{"compound": "aragonite-type neodymium orthoborate", "method": "HSE", "remark": "4f levels left out", "computed smallest direct gap [eV]": 6.38}
{"compound": "Ti6Si2B", "space_group": "#189", "method": "r²SCAN", "electrical resistivity due to phonon scattering at 300 K along the least resistive direction [μΩ cm]": 13.11, "electrical resistivity anisotropy ratio (max/min)": 4.97, "Ziman resistivity ρ_e-ph at T = 77 K (r²SCAN) [μΩ cm]": 2.31, "temperature coefficient of resistivity (TCR) due to electron-phonon scattering at 300 K, calculated with r2SCAN [% per K]": 0.414, "r2SCAN Drude scattering time τ at 300 K [fs]": 19.5, "Drude plasma frequency calculated with r2SCAN [eV]": 2.99}
{"compound": "amorphous Ge5S71Se24", "method": "r²SCAN+rVV10", "remark": "a learned potential made the glass", "density [g cm⁻³]": 2.65}
{"compound": "ordered Ge0.375Si0.625C", "space_group": "#156", "method": "OFR2", "electronic density of states near the Fermi level (within about 0.4 eV) [states/eV per atom]": 0.209}
{"compound": "olivine-type LiScGeO4", "system": "conduction electrons", "method": "HSE06+SOC", "absolute Seebeck coefficient S(T = 300 K) at doping level N = 1e+18 cm⁻³ [μV/K]": -420, "absolute Seebeck coefficient S(T = 300 K) at doping level N = 1e+19 cm⁻³ [μV/K]": -228, "absolute Seebeck coefficient S(T = 300 K) at doping level N = 1e+20 cm⁻³ [μV/K]": -77}
{"compound": "(1 1 0) cadmium selenide surface", "space_group": "#136", "system": "7.9 Å thick layer", "expt.": "CdSe (phase not stated): surface ionisation energy 6.62 eV (single crystal, (110) face, 1x1 surface)", "method": "HISS", "valence band maximum below the vacuum level [eV]": 6.88}
{"compound": "bixbyite indium oxide", "space_group": "#206", "system": "defect pair of N on the O site and Mg on the In site", "method": "r²SCAN", "metastable (3+/2+) thermodynamic transition level above the valence band edge [eV]": 0.05, "metastable (+/0) thermodynamic transition level above the valence band edge [eV]": 1.63, "metastable (0/-) thermodynamic transition level above the valence band edge [eV]": 1.38}
{"compound": "MoMnRh6", "space_group": "#123", "method": "r²SCAN", "average Bader volume of Mo [Å^3]": 12.3, "average Bader volume of Mn [Å^3]": 10.0, "average Bader volume of Rh [Å^3]": 14.8}
{"compound": "rock-salt LuBi", "space_group": "Fm-3m", "method": "r²SCAN+rVV10", "optical absorption per unit volume of a small spherical particle in water between 400 and 700 nm [μm²/μm³]": 11, "optical absorption per unit volume of a small spherical particle in water between 700 and 1350 nm [μm²/μm³]": 3.0}
{"compound": "Y2CuO4", "space_group": "#139", "method": "r²SCAN", "C11 [GPa]": 314, "C12 [GPa]": 181, "C13 [GPa]": 56.7, "C33 [GPa]": 268, "C44 [GPa]": 31.4, "C66 [GPa]": 156}
{"compound": "Cs2SrGeCl6", "space_group": "#225", "method": "r²SCAN+rVV10", "mean atomic volume [Å³ per atom]": 32.2}
{"compound": "MgInGaS4", "space_group": "#82", "method": "r²SCAN", "minimum Ga–S interatomic distance [Å]": 2.29, "minimum Mg–S interatomic distance [Å]": 2.46, "minimum In–S interatomic distance [Å]": 2.48}
{"compound": "Zr2Ag", "space_group": "#129", "method": "r²SCAN", "position of the reflectivity dip [nm]": 600, "reflectance at the dip minimum [%]": 51}
{"compound": "Zr2NbSi2", "space_group": "#127", "method": "GGA-PBEsol", "C33 [GPa]": 241.1, "C44 [GPa]": 129.3, "Poisson's ratio from the Hill-averaged bulk and shear moduli": 0.222, "polycrystalline longitudinal elastic wave velocity v_l [km s⁻¹]": 6.994, "S-wave velocity of the polycrystalline material [km s⁻¹]": 4.183, "elastic-constant Debye temperature T_D [K]": 532.6}
{"compound": "ErNiP", "space_group": "#194", "method": "r²SCAN", "electron–phonon coupling constant λ": 0.33, "share of the total EPC constant due to the three lowest-frequency phonon branches [%]": 15, "T_c (superconducting, no 4f moments) [K]": 0.00, "anisotropic superconducting T_c neglecting 4f magnetic moments [K]": 0.00, "electronic heat capacity coefficient renormalised by electron-phonon coupling [mJ/(K² mol of formula units)]": 4.1, "N(E_F) for both spins [per eV per atom]": 0.44}
{"compound": "Na2RaSiO4", "space_group": "#121", "method": "r²SCAN", "total magnetic moment per atom [μB per atom]": 0.00}
{"compound": "TiNbMoIr", "space_group": "#216", "method": "r²SCAN", "minimum Nb–Mo interatomic distance [Å]": 2.73, "minimum Ti–Ir interatomic distance [Å]": 2.73, "minimum Ti–Mo interatomic distance [Å]": 2.73}
{"compound": "SrNiPdAs2", "space_group": "P4/nmm", "method": "r²SCAN", "minimum Ni–As interatomic distance [Å]": 2.43, "minimum Pd–As interatomic distance [Å]": 2.54, "minimum Sr–Ni interatomic distance [Å]": 3.26}
{"compound": "amorphous Si0.77La0.16Ti0.07O1.396N0.349", "method": "HSE", "remark": "a learned potential made the glass", "computed energy gap including band tails [eV]": 3.856}
{"compound": "PbPuCl6", "space_group": "R-3", "method": "r²SCAN+rVV10", "site-resolved magnetic moment (Pu) [μB]": 3.87}
{"compound": "AgHf(BO3)2", "space_group": "C2/c", "method": "r²SCAN", "electron effective mass at 3° from [101] [m0]": 2.9, "electron effective mass at 10° from [10−1] [m0]": 6.3}
{"compound": "orthorhombic ZnGeN2", "space_group": "Pna21", "system": "-2% uniaxial strain along [100]", "expt.": "ZnGeN2 (Pna21): refractive index 2.34 (film, at 632.8 nm, in the basal plane, TM guided mode, assumed to be n_y)", "method": "GGA-PBEsol", "lowest ω_opt(Γ) (< 0 if imaginary) [cm⁻¹]": 126.5, "mean clamped-ion dielectric constant": 6.030, "static refractive index n(0) averaged over directions": 2.456}
{"compound": "ZrPtPd2", "space_group": "#123", "method": "r²SCAN", "mean atomic volume [Å³ per atom]": 16.1}
{"compound": "Ti4Ta3Nb4", "space_group": "#12", "method": "r²SCAN", "D(E_F) with spin-orbit interaction [per eV per atom]": 1.38, "E_coh with spin-orbit coupling [eV per atom]": 6.01}
{"compound": "BaAuAl6", "space_group": "P4/mmm", "method": "GGA-PBEsol", "C33 [GPa]": 126.3, "C44 [GPa]": 43.13, "Poisson's ratio from the Hill-averaged bulk and shear moduli": 0.270, "polycrystalline longitudinal elastic wave velocity v_l [km s⁻¹]": 5.050, "S-wave velocity of the polycrystalline material [km s⁻¹]": 2.836, "elastic-constant Debye temperature T_D [K]": 341.7}
{"compound": "GeAs2Te4", "space_group": "#166", "system": "+2.4% biaxial (0001) strain at constant perpendicular cell length", "method": "DFT-LDA", "lowest ω_opt(Γ) (< 0 if imaginary) [cm⁻¹]": -61.95}
{"compound": "breyite (calcium metasilicate)", "space_group": "#2", "system": "Si monovacancy, Wyck. 2i, x/a = 0.27, y/b = 0.77, z/c = 0.98", "method": "HSE", "remark": "further charges may be stable", "zero-phonon line for hole capture in charge state -2 [eV]": 3.74, "E_rel (h⁺ capture at q = -2) [eV]": 1.92, "average phonon energy for hole capture in charge state -2 [meV]": 80, "Huang–Rhys factor S (lower bound, hole capture, q = -2)": 24.0, "classical hole capture barrier (q = -2) [eV]": 0.43, "emission peak energy for radiative hole capture in charge state -2 [eV]": 1.82}
{"compound": "LiTlBr4", "space_group": "#82", "method": "r²SCAN+rVV10", "effective mass of conduction electrons within the a–b plane [m0]": 0.49, "m_e* along c [m0]": 0.90}
{"compound": "CaZn2SiAs", "space_group": "#107", "method": "HSE", "lowest ω_opt(Γ) (< 0 if imaginary) [cm⁻¹]": 48.22}
{"compound": "Ag2LiAsTeSe3", "space_group": "#1", "method": "GGA-PBEsol", "remark": "doubtful: the gap is so narrow that the bands may be inverted", "electron effective mass [m0]": 0.11}
{"compound": "Mg4Au3", "space_group": "#166", "method": "r²SCAN", "Drude plasma frequency [eV]": 5.65, "Fermi velocity v_F (rms) [×10⁵ m/s]": 9.64, "resistivity–mean free path product (ρλ) [×10⁻¹⁶ Ω m²]": 15.8, "ħω_p,min [eV]": 4.36, "highest plasma frequency ω_p in any direction [eV]": 6.20, "figure of merit ρλ along the optimal transport axis [×10⁻¹⁶ Ω m²]": 13.5}
{"compound": "Ti4O5(101)/As2Te3(100) contact", "method": "r²SCAN+rVV10 with HSE06 band edges", "remark": "this method failed a lab check: a barrier's change between two metals on one substrate", "electron Schottky barrier [eV]": 0.45, "hole Schottky barrier [eV]": 0.21}